## La2Cu [R-3m]
DFT (PBEsol) results
conventional cell volume (hexagonal axes): 245.0 Å³
number of formula units Z: 3